Crystal	Symmetry	Case	Theory	Lowest optical phonon frequency at Γ (imaginary shown as negative) [cm-1]
Cu<sub>2</sub>InGaSe<sub>2</sub>Te<sub>2</sub>	C2	biaxially strained by -1.5% in the (001) plane	GGA-PBEsol	50.97